Computed values

- LiFe2Ir4Ga in P4/mmm: r²SCAN total magnetic moment per atom 1.09 μB per atom
- CoO2 in Pnma, orthorhombic: r2SCAN+U total magnetic moment per atom 0.00 μB per atom
- Mn3LuBa4O12 in R-3m, rhombohedral: r2SCAN+U total magnetic moment per atom 0.10 μB per atom
- MnCe3Cs3S8 in R-3m, rhombohedral: r2SCAN+rVV10 total magnetic moment per atom 0.40 μB per atom
- FeLi4N2 in Immm, orthorhombic: HISS (remark: doubtful: this method may have relaxed the cell to another structure than the given one) total magnetic moment per atom 0.34 μB per atom
- Ni28Nb4Ta5 in P2_1/m, monoclinic: r²SCAN (remark: the magnetic order is undecided) total magnetic moment per atom 0.01 μB per atom
- Cr2OSBr2 in Pmmn, orthorhombic, at 1.5 gigapascals: PBE0 total magnetic moment per atom 1.00 μB per atom
- SrO2 in Immm, orthorhombic: r²SCAN total magnetic moment per atom 0.00 μB per atom
- Np3ScNa4S8 in R-3m, rhombohedral: r²SCAN total magnetic moment per atom 0.75 μB per atom
- Al3InAs4 in P-43m, cubic: HSEsol total magnetic moment per atom 0.00 μB per atom
- Al3C2N in P-6m2, hexagonal: r²SCAN total magnetic moment per atom 0.00 μB per atom
- Zn4CdO5 in Pna2_1, orthorhombic: r²SCAN total magnetic moment per atom 0.00 μB per atom
- Zn2PtY8 in C2/m, monoclinic: r²SCAN total magnetic moment per atom 0.05 μB per atom
- HfCr3C2N2 in R-3m: HISS (remark: not the ground state) total magnetic moment per atom 1.00 μB per atom
- MnPO4 in C2/c, monoclinic: r2SCAN+U total magnetic moment per atom 0.00 μB per atom
- PtGd4Si3 in Pm, monoclinic: r²SCAN total magnetic moment per atom 3.77 μB per atom